We ran r²SCAN on VPd4Cu [Pmmm] and found that its average Bader charge of V is 1.17 e, its average Bader charge of Pd is -0.36 e and its average Bader charge of Cu is 0.26 e. We ran r2SCAN+rVV10 on Fm-3m HoN(100) on P3221 CaIr2P2(10-10) and found that its ideal work of separation (W_sep) is 1.59 J/m², its minimum atom–atom distance between film and substrate is 2.02 angstrom and its dipole-induced potential shift at the interface is -0.52 eV. We ran r²SCAN on In3AlP3Sb [Pmm2] ((100) plane strained biaxially by +1%) and found that its lowest q = 0 optical phonon frequency ν_opt (minus sign if imaginary) is 63.03 cm-1. When a-AlO0.75N0.5 is calculated with r2SCAN+rVV10 (remark: a learned potential made the glass), the dielectric constant (electronic part) is 3.43 and the static dielectric constant ε0 is 8.93. When Mg2InSbO6 [R3] is calculated with r²SCAN, the modulus of rigidity is 87.8 GPa, the E is 224 GPa, the Poisson's ratio is 0.28, the ρ is 5.65 g/cm³, the bulk modulus (K) is 166 GPa and the universal anisotropy factor AU is 0.05. In experiments on Mg2InSbO6 (rhombohedral Mg3TeO6 type, R-3), the density is 5.43 g/cm³ (X-ray density). When YIrBN [P4/nmm] is calculated with r²SCAN, the E_f is -1.29 eV atom⁻¹. When Ba3Fe2O6 [R-3c] is calculated with r2SCAN+U, the ρ is 5.08 g/cm³ and the energy relative to the most stable decomposition products is 28 meV per atom. We ran B3PW91 on HgCd3S3Te [R3m] and found that its computed minimum vertical band gap is 0.562 eV.